[DFT-LDA] C24H15BiF6O8S8 (space group P-1, no. 2): effective mass of electrons = 2.40 m_e
[rev-vdW-DF2] In3GaSe3S (space group Cm, no. 8): effective mass of electrons = 0.08 m_e
[DFT (PBEsol)] Li2ZnGeTe4 (space group I-42m, no. 121): effective mass of electrons = 0.21 m_e
[r2SCAN meta-GGA] potassium strontium carbonate fluoride (space group P-6m2, no. 187): effective mass of electrons = 0.62 m_e
[r2SCAN+rVV10] NaNd4N2I7 (space group Pna21, no. 33): effective mass of electrons = 7.40 m_e
[r2SCAN meta-GGA] BaSrV4N8 (space group P-31m, no. 162): effective mass of electrons = 6.80 m_e
[optB88-vdW] C10H8N2O2Se (space group P-1) (remark: doubtful): effective mass of electrons = 4.12 m_e
[r2SCAN+rVV10] CsGaNpBr6 (space group P312, no. 149): effective mass of electrons = 28.00 m_e
[r2SCAN+rVV10] La2PdS3 (space group C2/c, no. 15): effective mass of electrons = 0.34 m_e
[r2SCAN+rVV10] C12H11NO3 (space group Pc): effective mass of electrons = 4.50 m_e
[DFT (PBEsol)] CsNaMg2As2 (space group P4mm, no. 99): effective mass of electrons = 0.13 m_e
[r2SCAN meta-GGA] K2TiMo3O12 (space group R-3m): effective mass of electrons = 1.40 m_e
[r2SCAN meta-GGA] BiCuNiSe3 (space group P212121, no. 19): effective mass of electrons = 0.46 m_e
[r2SCAN meta-GGA] CsAgPdF6 (space group P312): effective mass of electrons = 9.50 m_e
[r2SCAN+D3(BJ)] C12H9NOS2 (space group P21/c, no. 14), at 1 GPa (remark: doubtful): effective mass of electrons = 4.10 m_e
[r2SCAN+rVV10] LiAg2LaCl6 (space group R3): effective mass of electrons = 0.57 m_e
[r2SCAN meta-GGA] RbSr2PuO5 (space group Immm): effective mass of electrons = 42.00 m_e
[HSE06 hybrid DFT] CuMg3O4 (space group Pm-3m): effective mass of electrons = 1.10 m_e
[r2SCAN+rVV10] silicon tetrachloride (space group P21/c, no. 14): effective mass of electrons = 0.78 m_e
[r2SCAN meta-GGA] LuAuSnS3 (space group Cmcm): effective mass of electrons = 0.37 m_e
[mTASK] BaSrSc2S6 (space group Cm, no. 8) (remark: doubtful): effective mass of electrons = 1.01 m_e
[r2SCAN+rVV10] Tl3YU2Se6 (space group C2/m): effective mass of electrons = 0.95 m_e
[r2SCAN+rVV10] C6H5N5 (space group Cc, no. 9): effective mass of electrons = 5.20 m_e
[r2SCAN meta-GGA] CaSn(CO3)2 (space group R-3, no. 148): effective mass of electrons = 1.30 m_e
[r2SCAN-L] MgHgZn2Te4 (space group R3m): effective mass of electrons = 0.09 m_e
[r2SCAN meta-GGA] barium indate (space group Pmm2, no. 25): effective mass of electrons = 0.29 m_e
[DFT-LDA] Mg3AsClI2 (space group Pm, no. 6): effective mass of electrons = 0.24 m_e
[DFT-LDA] C4H21NO6 (space group P21/m, no. 11), at 1 GPa (remark: doubtful: the cell isn't fully relaxed): effective mass of electrons = 1.99 m_e
[r2SCAN+rVV10] HTeO3 (space group Pna21, no. 33): effective mass of electrons = 5.30 m_e
[r2SCAN+rVV10] In5Cl4F3 (space group C2/m): effective mass of electrons = 0.54 m_e
[r2SCAN meta-GGA] Ga2SeO6 (space group P42/mnm, no. 136): effective mass of electrons = 0.27 m_e
[DFT-LDA] Cs2TaOBrCl4 (space group I4mm, no. 107) (remark: doubtful): effective mass of electrons = 1.26 m_e